Computed values

r2SCAN meta-GGA predicts that monoclinic Be<sub>6</sub>B<sub>2</sub>O<sub>9</sub> (C2, no. 5) has a bulk modulus B<sub>0</sub> of 217 GPa.

r2SCAN+rVV10 gives cubic RbTaCl<sub>6</sub> (F-43m, no. 216) a volume of 30.1 Å^3/atom.